{"compound": "rhombohedral MgFe2SnO6", "space_group": "R3, rhombohedral", "method": "r²SCAN+U", "mean on site force constant (Mg) [N/m]": 157, "mean on site force constant (Fe) [N/m]": 250, "mean on site force constant (Sn) [N/m]": 422, "mean on site force constant (O) [N/m]": 208}
{"compound": "rhombohedral TbAl3(BO3)4", "space_group": "R32, rhombohedral", "method": "r²SCAN", "mean on site force constant (Tb) [N/m]": 224, "mean on site force constant (Al) [N/m]": 318, "mean on site force constant (B) [N/m]": 644, "mean on site force constant (O) [N/m]": 380}